DFT results

formula & space group & system & functional & remark & result \\
\hline
GeHf3Si3Zr & Pm, #6 & - & LDA & - & electronic density of states near the Fermi level (within about 0.2 eV) 0.276 states/eV per atom \\
ReTa2W2 & I4mm, #107 & - & HISS+SOC & - & electronic density of states near the Fermi level (within about 0.2 eV) 0.275 states/eV per atom \\
rock-salt thorium mononitride & Fm-3m, #225 & - & MS2 & - & electronic density of states near the Fermi level (within about 0.2 eV) 0.460 states/eV per atom; Fermi-surface average of vF 7.487 10⁵ m/s \\
P2Si2TaV & P4mm, #99 & lattice parameters set to TaVSi2As2 values & HSE06 & - & electronic density of states near the Fermi level (within about 0.2 eV) 0.171 states/eV per atom \\
PtAg & R-3m & (10-11) surface, 7.2 Å film & HSE06 & - & electronic density of states near the Fermi level (within about 0.2 eV) 0.639 states/eV per atom \\
S3SnTeTi & P3m1, #156 & - & HSE06 & - & electronic density of states near the Fermi level (within about 0.2 eV) 0.207 states/eV per atom \\
IrSiSr & P4/nmm, #129 & (1 0 0) face, thickness t = 6.1 Å & HSE06 & - & electronic density of states near the Fermi level (within about 0.2 eV) 0.276 states/eV per atom \\
GePt4Si3 & Pm, #6 & uniaxially strained by -1% along [001] & r2SCAN & - & electronic density of states near the Fermi level (within about 0.2 eV) 0.222 states/eV per atom; E_strain 0.921 meV per atom; uniaxial stress (tension positive) -1.946 GPa \\
AlPbRh4Sc2 & P4/mmm, #123 & - & PBEsol+SOC & - & electronic density of states near the Fermi level (within about 0.2 eV) 0.316 states/eV per atom \\
Al4N2PSb & Cm & - & LDA & - & electronic density of states near the Fermi level (within about 0.2 eV) 0.267 states/eV per atom \\
BaSiZn2 & R3m, #160 & - & PBEsol & - & electronic density of states near the Fermi level (within about 0.2 eV) 0.472 states/eV per atom; Fermi-surface average of vF 4.125 10⁵ m/s \\
MgTiZnGa & Pmmm & - & HSE06 & - & electronic density of states near the Fermi level (within about 0.2 eV) 0.312 states/eV per atom; Fermi-surface average of vF 6.317 10⁵ m/s \\
GaIn2NSb2 & P3m1, #156 & - & HSEsol & - & electronic density of states near the Fermi level (within about 0.2 eV) 0.115 states/eV per atom \\
Rh7Zn & Fm-3m, #225 & - & HSE06 & doubtful: the k-mesh, or the interpolation on it, may be too coarse & electronic density of states near the Fermi level (within about 0.2 eV) 0.636 states/eV per atom \\
CTaTi2 & P6_3/mmc, #194 & under 5 GPa pressure & HSE06 & - & electronic density of states near the Fermi level (within about 0.2 eV) 0.623 states/eV per atom \\
Al4CoIrRh2 & R-3m, #166 & (11-20) face, thickness t = 10.4 Å & PBEsol & - & electronic density of states near the Fermi level (within about 0.2 eV) 0.513 states/eV per atom \\